{"formula": "orthorhombic CdBrF", "sg": "Pmmn, no. 59", "xc": "r²SCAN+D4", "total magnetic moment per atom [μ_B/atom]": 0.00}